| Compound | Symmetry | System | Functional | Remark | Result |
|---|---|---|---|---|---|
| CaInIrO6 | P-31c | - | r²SCAN | - | number of electrons in occupied 5s states per In atom 0.5; occupied In 5s band center relative to the Fermi level -4.87 eV; number of electrons in occupied 5p states per In atom 0.6; occupied In 5p band center relative to the Fermi level -3.78 eV; number of electrons in occupied 5d states per Ir atom 5.8; occupied Ir 5d band center relative to the Fermi level -5.57 eV |
| LaAu6Ga4 | P-6m2 | - | r²SCAN | - | reflectivity at 450 nm 57 %; reflectivity at 550 nm 58 %; reflectivity at 633 nm 67 %; reflectivity at 650 nm 67 % |
| La3 O12 Y5 | P1 | - | r²SCAN | signs depend on the cell's orientation | piezoelectric coefficient e11 0.06 C/m2; piezoelectric coefficient e12 0.06 C/m2; piezoelectric coefficient e13 0.09 C/m2; piezoelectric coefficient e14 0.00 C/m2; piezoelectric coefficient e15 0.00 C/m2; piezoelectric coefficient e16 0.01 C/m2 |
| Rb4AgCu3F12 | I4/mmm | - | HSE | - | calculated VBM–CBM gap 0.5 eV |
| Na3 O1 P1 S3 | Cmc2$_1$ | - | r²SCAN | - | Kurtz–Perry effective second-harmonic generation coefficient d$_{KP}$ 1.94 pm/V; max. d$_{SHG}$ (all polarizations parallel) 2.92 pm/V; nonlinear optical Miller delta δ$_M$ 0.160 pm/V |
| rhombohedral Ga$_2$O$_3$(01$\bar{1}$2)/monoclinic TaON(100) interface | - | - | r2SCAN+rVV10 | - | W$_{sep}$ 2.95 J m⁻²; shortest film–substrate distance 1.85 Å; interface dipole potential step ΔV -1.20 eV |
| ordered inverse spinel Zn$_2$TiO$_4$ | - | positive charge carriers (holes) | HSE06 + spin-orbit coupling | - | thermoelectric power at 300 K and a carrier density of 1e+18 cm⁻³ 717 μV/K; thermoelectric power at 300 K and a carrier density of 1e+19 cm⁻³ 519 μV/K; thermoelectric power at 300 K and a carrier density of 1e+20 cm⁻³ 321 μV/K; thermoelectric power at 300 K and a carrier density of 1e+21 cm⁻³ 137 μV/K |
| Ba2 Cu2 O6 Sb1 | C2/m | - | r2SCAN+U | - | magnitude of e²qQ/h at the Cu site 37.4 MHz; highest ν$_{NQR}$(Cu) 19.0 MHz; antimony electric field gradient (V$_{zz}$) -2.04 ×10²¹ V/m²; EFG asymmetry parameter η at the Sb site 0.51; magnitude of e²qQ/h at the Sb site 26.8 MHz; highest ν$_{NQR}$(Sb) 7.68 MHz |